Computed values

BaNi2(AsO4)2 (0001) surface (R-3, #148), terminated by half a layer of Ba, with O beneath, from the bulk band edges by r2SCAN+U => surface ionization energy 5.21 eV
Fe2Rh3Zn (P4/mmm, #123) by r²SCAN => elastic tensor component C11 315 GPa, elastic tensor component C12 164 GPa, elastic tensor component C13 155 GPa, elastic tensor component C33 312 GPa, elastic tensor component C44 119 GPa, elastic tensor component C66 127 GPa
Cu on amorphous HfO2 by r²SCAN (remark: a learned potential made the glass) => Φm of the separated electrode 4.28 eV, unrelaxed interfacial separation energy per unit area 1.30 J/m²
CuTiSnS4 (Imma, #74) by r²SCAN => Cu 3d PDOS at EF (states/eV/Cu atom) 0.079, Ti 3d PDOS at EF (states/eV/Ti atom) 1.14, Sn 5s PDOS at EF (states/eV/Sn atom) 0.26, Sn 5p PDOS at EF (states/eV/Sn atom) 0.022, S 3p PDOS at EF (states/eV/S atom) 0.10